sodium trifluoromanganate (Fdd2); r2SCAN+U; formation energy: -2.91 eV per atom
LaGaTeO$_6$ (P312); r2SCAN; formation energy: -2.24 eV per atom
CsCrF4 (P-62m); PBE; formation energy: -2.77 eV per atom
Sc$_3$Ni$_2$ZnAl$_3$ (P$\bar{6}$); r2SCAN; formation energy: -0.63 eV per atom
luzonite AlGa3As4 (P-43m); r2SCAN; formation energy: -0.50 eV per atom
LuInTe$_2$ (R$\bar{3}$m); r2SCAN+rVV10; formation energy: -1.06 eV per atom
Cs$_2$AgBi (Cmcm); r2SCAN+rVV10; formation energy: -0.43 eV per atom
ordered Hg$_{0.2}$Zn$_{0.8}$Te (I$\bar{4}$); HSE06; formation energy: -0.55 eV per atom